Y2O2Se (P-3m1) / r²SCAN / formation energy: -3.42 eV per atom
tetragonal Sc-Ru-Co compound Sc4RuCo (#97) / r²SCAN / lowest optical phonon at the zone centre (negative if imaginary): 79.40 cm⁻¹
orthorhombic Sc3GaTe6 (scandium gallium telluride) (#36), Zr incorporated on the Sc sublattice, site 4a at 0 0.09 0, in the growth that favours it most / r2SCAN+rVV10 with HSE06 band edges (remark: further charges may be stable) / formation energy with Fermi level in mid gap: 0.14 eV
monoclinic PbGe(PO4)2 (#15) / r²SCAN / electrons per atom (filled shells, Ge 4p): 1.0 / band centre from the valence band top (filled shells, Ge 4p): -6.75 eV / electrons per atom (filled shells, P 3p): 1.1 / band centre from the valence band top (filled shells, P 3p): -5.33 eV / electrons per atom (filled shells, O 2p): 5.0 / band centre from the valence band top (filled shells, O 2p): -2.99 eV
tetragonal Ti-Nb-Zn compound TiNb2Zn (#99) / r²SCAN / colour CIELAB (L*): 80 / colour CIELAB (a*): 2 / colour CIELAB (b*): 0.00 / colour CIELAB (C*): 2
rhombohedral AgNbBr6 (silver niobium bromide) (#148) / r2SCAN+rVV10 shifted to the HSE06 gap / refractive index at long wavelengths: 2.67 / electronic permittivity: 7.13 / refractive index at 589 nm: 3.73 / birefringence at long wavelengths: 0.094 / birefringence at 589 nm: 0.855 / onset of direct absorption at 1 per μm: 1.90 eV
monoclinic MnNb2S6 (manganese niobium sulfide) (#12), two-dimensional (2D) nanosheet, 2 layers / rVV10 (remark: not the ground state) / cleavage energy: 0.45 J/m²
tetragonal Co-Ru-Ir compound CoRu4Ir4 (#139) / r²SCAN / magnetic moment: 0.11 μB per atom
Mg3Bi2 (R-3c) / r2SCAN+rVV10 / elastic constant (C11): 79.3 GPa / elastic constant (C12): 37.1 GPa / elastic constant (C13): 12.8 GPa / elastic constant (C33): 53.6 GPa / elastic constant (C44): 14.2 GPa / elastic constant (C14): 4.0 GPa
orthorhombic Sc2Co2Ge (scandium cobalt germanide) (#71) / r²SCAN / electrons per atom (filled shells, Ge 4p): 3.4 / band centre from the Fermi level (filled shells, Ge 4p): -3.34 eV
hexagonal Mg-Ir-Ga compound MgIrGa (#187) / r²SCAN / interband ε2 (3 eV): 15 / interband ε2 (5 eV): 8.0
triclinic La5GdN6 (lanthanum gadolinium nitride) (#1) / r²SCAN / mean Bader basin volume (La): 20.0 Å³ / mean Bader basin volume (Gd): 16.4 Å³ / mean Bader basin volume (N): 17.0 Å³